Computed values

Compound; Symmetry; Theory; Result
Ba3NTe; No. 63; r2SCAN; "volume of the unit cell 743.6 Å³; number of atoms in the cell 20; volume per atom 37.18 Å³"
TiWAlC; No. 186; PW91; "volume of the unit cell 108.6 Å³; number of atoms in the cell 8; volume per atom 13.58 Å³"
CdAg2TiS4; No. 82; r2SCAN+rVV10; "conventional cell volume 367.6 Å³; number of atoms in the cell 16"
Sr2LiO2Br; No. 166; SevenNet-l3i5 (machine-learned potential); volume of the conventional unit cell (hexagonal axes, 18 atoms) 408.9 Å³
Mg2Ga2S5; No. 164; r2SCAN+rVV10; unit cell volume (Z = 1) 179.5 Å³
B20 CoGe; P213; PBE; unit cell volume (Z = 4) 99.29 Å³
Rb2(O2)Br2; P-3m1; r2SCAN+rVV10; unit cell volume (6 atoms) 201.1 Å³
HfNiCuAl; No. 164; PBEsol; "unit cell volume 115.4 Å³; number of atoms in the cell 8"
Sc6Ru5Sn; Immm; PET-OMat-S (machine-learned potential); unit cell volume (Z = 2) 418.1 Å³
Pb5SnSe6; No. 12; r2SCAN; conventional cell volume (24 atoms) 699.8 Å³
Pt3Cu2; No. 166; HSE06; unit cell volume (hexagonal axes, Z = 3) 210.4 Å³
TiMo3S5Te3; P3m1; r2SCAN+D3(BJ); cell volume (12 atoms) 248.3 Å³